First-principles data

| compound | symmetry | system | theory | remark | result |
|---|---|---|---|---|---|
| C10H10N2NiS8 | P21/c, No. 14 | - | r²SCAN with spin–orbit coupling | - | valence spin splitting 0.00 meV; valence spin splitting coefficient α 0.00 eV Å; conduction spin splitting 0.00 meV; conduction spin splitting coefficient α 0.00 eV Å |
| inverse spinel dizinc stannate | Imma, No. 74 | 300 K | DFT-r2SCAN | - | median free path (heat carriers) 140 nm; median speed (heat carriers) 3.3 km/s; median lifetime (heat carriers) 32 ps |
| Cu2Se3Si | Cc, No. 9 | +3% (100) biaxial strain | LC-ωPBE | - | calculated band gap 5.84 eV |
| 4H-carborundum | P63mc, No. 186 | C-site W (WC), 2b site (1/3, 2/3, 0.44) | r²SCAN with HSE06 band edges | further charges may be stable | emission width at 300 K (electron capture at charge +2) 0.51 eV |
| Pt5Ru3 | Cmmm, No. 65 | - | DFT-r2SCAN | - | density 18.13 g/cm³; mean distance to the nearest neighbour 2.713 Å; lattice constant a 7.754 Å; lattice constant b 7.812 Å; lattice constant c 3.866 Å; mean distance from the Pt site to its 12 nearest neighbours 2.750 Å |
| AgSi3Sr2 | Fmmm, No. 69 | - | DFT-r2SCAN | - | elastic constant (C44) 35.7 GPa; elastic constant (C55) 62.5 GPa; elastic constant (C66) 35.1 GPa |
| AsCdNa | Pnma, No. 62 | Na-site Mg (MgNa) | r²SCAN with HSE06 band edges | - | transition level above valence band (+1/0) 0.23 eV; transition level below conduction band (+1/0) 0.00 eV |
| barium tungsten oxide | P21/c, No. 14 | p-type conduction | r²SCAN with spin–orbit coupling | The holes are so heavy that they may hop rather than move in bands, which the calculation assumes | Seebeck coefficient at 900 K (doping 1e+18 per cm³) 821 μV/K; Seebeck coefficient at 900 K (doping 1e+19 per cm³) 622 μV/K; Seebeck coefficient at 900 K (doping 1e+20 per cm³) 424 μV/K; Seebeck coefficient at 900 K (doping 1e+21 per cm³) 229 μV/K |
| CaO5PbZr | P-1, No. 2 | - | DFT-PBEsol | - | mean electron effective mass 0.44 m_e |
| La6Pt4Sn | Cmcm, No. 63 | - | DFT-r2SCAN | - | mean Bader basin volume (La) 24.8 Å³; mean Bader basin volume (Pt) 33.7 Å³; mean Bader basin volume (Sn) 46.1 Å³ |
| CrF6Ru | R-3, No. 148 | - | r²SCAN+U shifted to the HSE06 gap | - | refractive index at long wavelengths 1.79; electronic permittivity 3.19; refractive index at 589 nm 1.85; birefringence at long wavelengths 0.033; birefringence at 589 nm 0.042; Abbe number 11 |
| BiO6ScSr2 | P21/c, No. 14 | H at an interstitial site (H_{i}), optimal growth conditions for forming the defect | r²SCAN with HSE06 band edges | further charges may be stable | formation energy with Fermi level in mid gap 0.42 eV |